We ran M06 on HfCdN₂ in R-3m (using the MgHfN₂ cell parameters) and found that its calculated energy gap is 3.9 eV. When Ga₂CuAgO₄ in P-6m2 is calculated with DFT-r2SCAN, the calculated energy gap is 0.6 eV. When LiMnO4 in Cmcm is calculated with r2SCANh, the calculated energy gap is 2.5 eV. When Zn₂RhTi in P2₁/m is calculated with DFT-r2SCAN, the calculated energy gap is 0.0 eV.